Calculated properties

| Crystal | Space group | System | Theory | Remark | Result |
|---|---|---|---|---|---|
| ordered In$_{0.5}$Al$_{0.5}$P$_{0.75}$Sb$_{0.25}$ | Cmm2, no. 35 | - | PET-OMAD-S (machine-learned potential) | - | lowest optical phonon at the zone centre (negative if imaginary) 48.74 cm⁻¹ |
| ordered Sc$_{0.75}$In$_{0.25}$N | P4/mmm, no. 123 | neutral scandium vacancy (site 2 of 2), calculated in a cell of 32 atoms | GGA-PBE | - | net spin moment of the cell 0.937 μB; largest spin moment on one atom 0.143 μB |
| Na$_{2}$Cd$_{3}$Cl$_{8}$ | R-3m, no. 166 | - | HSE | - | calculated least direct gap 5.09 eV |
| ZrNi$_{2}$Si$_{2}$ | I4/mmm, no. 139 | - | r²SCAN | - | density 6.48 g/cm³; energy above competing phases -44 meV/atom; cohesive energy 5.70 eV/atom; states at Fermi level 0.52 per eV per atom |
| NaAgI$_{2}$ | Pmn2$_{1}$, no. 31 | - | r²SCAN | without LO-TO splitting | highest zone-center phonon 161 cm-1 |
| YPaPoO$_{6}$ | Cmcm, no. 63 | - | HSE | - | calculated least direct gap 3.86 eV |
| Mn$_{3}$Ge$_{2}$As | Cmcm, no. 63 | - | r²SCAN | - | density 6.45 g/cm³; cohesive energy 3.63 eV/atom; states at Fermi level 0.321 per eV per atom |
| MnVO$_{2}$F$_{4}$ | P1, no. 1 | - | r²SCAN+U | - | volume 12.2 Å³/atom |